r2SCAN meta-GGA predicts that the (10-11) surface of Ti3Nb3Sn2 in R32 (remark: on (10−11), next to Ti) has a barrier to splitting adsorbed H2O in r2SCAN of 0.24 eV and a transition-state energy for splitting H2O in r2SCAN of -0.659 eV.

r2SCAN meta-GGA predicts that the (10-10) surface of Hf5NiSn3 in P63/mcm (remark: on (10−10), O next to Hf, H to Hf and Sn) has a barrier to splitting adsorbed H2O in r2SCAN of 0.40 eV and a transition-state energy for splitting H2O in r2SCAN of -0.535 eV.